Q: What does r2SCAN give for orthorhombic lead tin fluoride (Pb2SnF6) (space group Aem2, #39)?
A: The density is 7.00 g/cm³, the energy above competing phases is 1 meV/atom and the cohesive energy is 4.09 eV/atom.

Task: estimate the PBEsol, Reuss's bound at 300 K result for antiperovskite Sm3SnC.
Answer: Reuss bulk modulus at 300 K by PBEsol 79 GPa

Task: estimate the r2SCAN result for TiNbGe (space group P3m1).
Answer: formation energy -0.07 eV per atom

Task: estimate the r2SCAN+U result for orthorhombic lithium cobalt silicate (space group Pmn21, #31).
Answer: volume 10.1 Å³ per atom

Q: What does r2SCAN+rVV10 give for CuPt-ordered InGaP2 (space group R3m, #160)?
A: The volume is 22.8 Å³ per atom.

Q: What does PBEsol give for tetragonal silica (space group I41/amd, #141)?
A: The energy relative to the Pccn structure is 115.8 meV/atom.

Q: What does r2SCAN give for rhombohedral sodium azide?
A: The volume is 14.2 Å³ per atom.

Task: estimate the r2SCAN result for hexagonal hafnium germanide (Hf5Ge3) (space group P63/mcm, #193).
Answer: volume 19.0 Å³ per atom